1. Rb2LaBiS4 (P2/m): r²SCAN0 theoretical band gap 3.49 eV
2. SrCdTc2O8 (I-4): DFT (r2SCAN) theoretical band gap 0.11 eV
3. AgNiZn2 (P4/mmm): hybrid DFT (HSE06) theoretical band gap 0.00 eV
4. C14H17FO4 (P-1): r²SCAN+rVV10 theoretical band gap 3.73 eV